orthorhombic TmRe2Fe10 (Immm, orthorhombic) | PBE | cell volume V (Z = 2): 338.0 Å³ | volume per atom: 13.00 Å³
trigonal Y3Sb2Se (P-3m1, trigonal) | TM | cell volume V: 162.9 Å³ | number of atoms in the cell: 6 | volume per atom: 27.15 Å³
monoclinic Be2BPS6 (C2, monoclinic) | HSEsol | cell volume V: 325.6 Å³ | number of formula units Z: 2
C2HgN2Se2 (Cmce) | r²SCAN+D3(BJ) | cell volume V (Z = 4): 608.2 Å³
trigonal ordered Ge0.75Sn0.25 (P3m1, trigonal) | MACE-MPA-0 (machine-learned potential) | cell volume V (8 atoms): 209.3 Å³
trigonal AgZrSe2 (P-3m1, trigonal) | r²SCAN+rVV10 | cell volume V (4 atoms): 85.52 Å³
orthorhombic Hf2ZrGeO8 (Amm2, orthorhombic) | PBE | cell volume V: 270.9 Å³ | number of atoms in the cell: 24
monoclinic K2HgNpS4 (P2/m, monoclinic) | r²SCAN+rVV10 | cell volume V (Z = 1): 205.0 Å³ | volume per atom: 25.62 Å³
trigonal SbPbAsO6 (P312, trigonal) | MACE-MPA-0 (machine-learned potential) | cell volume V (9 atoms): 128.4 Å³
monoclinic Ta2NbGeSi5 (C2, monoclinic) | PBEsol | cell volume V: 262.3 Å³ | number of atoms in the cell: 18 | volume per atom: 14.57 Å³
orthorhombic LaOS (Cmce, orthorhombic) | r²SCAN+rVV10 | cell volume V: 463.9 Å³ | number of atoms in the cell: 24
tetragonal Al2TaRu3 (P4/mmm, tetragonal) | PET-OMat-S (machine-learned potential) | cell volume V: 86.72 Å³ | number of formula units Z: 1
orthorhombic Na3PoTe2 (Cmcm, orthorhombic) | r²SCAN+rVV10 | cell volume V: 781.2 Å³ | number of formula units Z: 4
rhombohedral S (R-3) | BEEF-vdW | cell volume V (hexagonal axes): 535.7 Å³ | number of atoms in the cell: 18
orthorhombic La2Pd2Sn (Immm, orthorhombic) | HISS+SOC | cell volume V (10 atoms): 244.6 Å³
Nb5MoC3P3 (P3m1) | r2SCAN | cell volume V: 161.1 Å³ | number of formula units Z: 1